Calculated properties

crystal, case, functional, H₂O adsorption energy [eV]
two-layer pseudowollastonite (calcium metasilicate), (101̄) surface, DFT-r2SCAN, -1.21